r²SCAN+rVV10 predicts that Ba2ZnSbSe5 (Cmc21) has a hull distance of 68 meV/atom, an energy of cohesion of 3.80 eV/atom, an electronic DOS g(EF) of 0.36 per eV per atom, a band-structure Sommerfeld coefficient γ_band of 7.65 mJ/(mol K²), a volumetric mass density of 5.55 g/cm3 and a SOC-corrected formation energy of -1.303 eV/atom. r²SCAN predicts that Y6In2ON (Fm-3m) has a hull distance of 0.0 meV/atom, an energy of cohesion of 5.10 eV/atom, an electronic DOS g(EF) of 0.46 per eV per atom, a band-structure Sommerfeld coefficient γ_band of 10.9 mJ/(mol K²) and a volumetric mass density of 5.99 g/cm3. r²SCAN+U gives Sr3Fe2GaO9 (P-3m1) a hull distance of 40 meV/atom, an electronic DOS g(EF) of 0.25 per eV per atom, a band-structure Sommerfeld coefficient γ_band of 8.8 mJ/(mol K²) and a volumetric mass density of 5.72 g/cm3. r²SCAN gives Li3HoSb2 (P-3m1) (remark: 4f levels left out) a hull distance of 0.0 meV/atom, an electronic DOS g(EF) of 0.011 per eV per atom, a band-structure Sommerfeld coefficient γ_band of 0.18 mJ/(mol K²), a volumetric mass density of 5.64 g/cm3 and a SOC-corrected formation energy of -0.959 eV/atom. r²SCAN predicts that RhSi4 (P3121) has a hull distance of 119 meV/atom, an energy of cohesion of 5.05 eV/atom, an electronic DOS g(EF) of 0.30 per eV per atom, a band-structure Sommerfeld coefficient γ_band of 3.55 mJ/(mol K²) and a volumetric mass density of 4.70 g/cm3. r²SCAN predicts that FeCo7 (Cmmm) has a hull distance of 44 meV/atom, an energy of cohesion of 4.73 eV/atom, an electronic DOS g(EF) of 0.56 per eV per atom, a band-structure Sommerfeld coefficient γ_band of 10.48 mJ/(mol K²) and a volumetric mass density of 8.88 g/cm3. r²SCAN predicts that RbCu4S3 (P4/mmm) has a hull distance of 10 meV/atom, an energy of cohesion of 3.67 eV/atom, an electronic DOS g(EF) of 0.46 per eV per atom, a band-structure Sommerfeld coefficient γ_band of 8.80 mJ/(mol K²) and a volumetric mass density of 5.04 g/cm3. As measured, it has a density of 4.975 g/cm³ (tetragonal, X-ray density). r²SCAN gives Sr2Eu(BO3)2 (C2/m) a hull distance of 52 meV/atom, an energy of cohesion of 6.23 eV/atom, an electronic DOS g(EF) of 0.12 per eV per atom, a band-structure Sommerfeld coefficient γ_band of 3.0 mJ/(mol K²) and a volumetric mass density of 5.06 g/cm3.